Calculated properties

Co2Fe [I4/mcm] by PBEsol -> unit cell volume (12 atoms) 131.8 Å³, volume per atom 10.98 Å³
ordered Se3Br1.5Cl0.5 [P1] by r2SCAN+D4 -> cell volume 293.1 Å³, number of atoms in the cell 10, volume per atom 29.31 Å³
titanium cobalt ruthenium silicide (Ti3Co2RuSi3) [Amm2] by SevenNet-0 (machine-learned potential) -> unit cell volume 242.5 Å³, number of atoms in the cell 18
Zr12In2SnBi [Fm-3] by PBEsol -> unit-cell volume (64 atoms) 1398 Å³, volume per atom 21.85 Å³
BaMg2GaO4F [I4/mcm] by PBEsol -> unit cell volume 421.4 Å³, number of atoms in the cell 36
YbCoB5O10 [P21/c] by r2SCAN+U -> cell volume (Z = 4) 601.8 Å³
scandium titanium nitride (ScTiN2) [P-3m1] by PET-OMat-S (machine-learned potential) -> conventional cell volume (12 atoms) 125.8 Å³
BaCu2SiSe2Te2 [C2] by optB86b-vdW+U -> cell volume 430.5 Å³, number of atoms in the cell 16